DFT results

Q: What does r2SCAN give for Ti5Ge3N (No. 193)?
A: The second-order elastic constant C11 is 323 GPa, the second-order elastic constant C12 is 96.2 GPa, the second-order elastic constant C13 is 73.6 GPa, the second-order elastic constant C33 is 307 GPa and the second-order elastic constant C44 is 105 GPa.

Q: What does r2SCAN give for Nb5S2 (No. 15)?
A: The second-order elastic constant C44 is 69.7 GPa, the second-order elastic constant C55 is 88.8 GPa, the second-order elastic constant C66 is 33.6 GPa, the second-order elastic constant C15 is -20.3 GPa, the second-order elastic constant C25 is 9.5 GPa and the second-order elastic constant C35 is 12.3 GPa.

Task: estimate the r2SCAN+rVV10 result for Sr6TeSe2S3 (No. 12).
Answer: second-order elastic constant C44 46.6 GPa, second-order elastic constant C55 27.0 GPa, second-order elastic constant C66 25.0 GPa, second-order elastic constant C15 10.0 GPa, second-order elastic constant C25 -5.3 GPa and second-order elastic constant C35 -4.8 GPa

Task: estimate the r2SCAN result for Ag4Al3 (P-1).
Answer: second-order elastic constant C11 174 GPa, second-order elastic constant C12 78.5 GPa, second-order elastic constant C13 73.6 GPa, second-order elastic constant C22 140 GPa, second-order elastic constant C23 76.6 GPa and second-order elastic constant C33 173 GPa

Task: estimate the r2SCAN result for Mg3Au2Al (No. 71).
Answer: second-order elastic constant C11 88.1 GPa, second-order elastic constant C12 64.0 GPa, second-order elastic constant C13 60.1 GPa, second-order elastic constant C22 95.9 GPa, second-order elastic constant C23 47.2 GPa and second-order elastic constant C33 150 GPa

Task: estimate the r2SCAN+rVV10 and r2SCAN result for HgZn2Te3 (No. 9).
Answer: second-order elastic constant C11 82.0 GPa, second-order elastic constant C12 36.0 GPa, second-order elastic constant C13 30.2 GPa, second-order elastic constant C22 82.6 GPa, second-order elastic constant C23 30.0 GPa and second-order elastic constant C33 86.6 GPa

Q: What does r2SCAN give for V12MnSi3 (No. 47)?
A: The second-order elastic constant C11 is 321 GPa, the second-order elastic constant C12 is 112 GPa, the second-order elastic constant C13 is 117 GPa, the second-order elastic constant C22 is 346 GPa, the second-order elastic constant C23 is 110 GPa and the second-order elastic constant C33 is 317 GPa.

Task: estimate the r2SCAN result for Sr2Pt2In (No. 15).
Answer: second-order elastic constant C11 105 GPa, second-order elastic constant C12 43.1 GPa, second-order elastic constant C13 58.8 GPa, second-order elastic constant C22 98.3 GPa, second-order elastic constant C23 47.0 GPa and second-order elastic constant C33 112 GPa

Q: What does r2SCAN give for Sc4AuAlC2 (No. 187)?
A: The second-order elastic constant C11 is 181 GPa, the second-order elastic constant C12 is 63.9 GPa, the second-order elastic constant C13 is 64.4 GPa, the second-order elastic constant C33 is 154 GPa and the second-order elastic constant C44 is 45.1 GPa.

Q: What does r2SCAN give for Y2AlGe6 (No. 12)?
A: The second-order elastic constant C44 is 52.8 GPa, the second-order elastic constant C55 is 47.8 GPa, the second-order elastic constant C66 is 43.4 GPa, the second-order elastic constant C15 is 2.2 GPa, the second-order elastic constant C25 is -3.1 GPa and the second-order elastic constant C35 is 3.0 GPa.

Task: estimate the r2SCAN+rVV10 result for CsCl-type InTe.
Answer: second-order elastic constant C11 73.1 GPa, second-order elastic constant C12 32.9 GPa and second-order elastic constant C44 1.4 GPa

Q: What does r2SCAN give for Ti6RhIr (Cmmm)?
A: The second-order elastic constant C11 is 245 GPa, the second-order elastic constant C12 is 104 GPa, the second-order elastic constant C13 is 108 GPa, the second-order elastic constant C22 is 262 GPa, the second-order elastic constant C23 is 122 GPa and the second-order elastic constant C33 is 249 GPa.